{"compound": "Ta₂Ti₂O₉(110) slab", "space_group": "P2/m, no. 10", "method": "r2SCAN", "surface ionization energy [eV]": 7.0}
{"compound": "PtRh₆Cr", "space_group": "P4/mmm, no. 123", "method": "r2SCAN", "magnetic moment [μB/atom]": 0.1}